Simulation summary

Task: estimate the r2SCAN+SOC result for holes in tetragonal YBaS₂F (space group P4/mmm).
Answer: thermoelectric power at 900 K and a carrier density of 1e+18 cm⁻³ 665 μV K⁻¹, thermoelectric power at 900 K and a carrier density of 1e+19 cm⁻³ 468 μV K⁻¹, thermoelectric power at 900 K and a carrier density of 1e+20 cm⁻³ 280 μV K⁻¹ and thermoelectric power at 900 K and a carrier density of 1e+21 cm⁻³ 147 μV K⁻¹

Q: What does r2SCAN+SOC give for electrons in double perovskite MgLaNaTeO₆?
A: The thermoelectric power at 900 K and a carrier density of 1e+18 cm⁻³ is -558 μV K⁻¹, the thermoelectric power at 900 K and a carrier density of 1e+19 cm⁻³ is -361 μV K⁻¹ and the thermoelectric power at 900 K and a carrier density of 1e+20 cm⁻³ is -176 μV K⁻¹.